Calculated properties

Task: estimate the r²SCAN + SOC result for Au(HF₂)F₄ (space group C2, monoclinic).
Answer: valence-band spin splitting 77 meV and conduction-band spin splitting 3 meV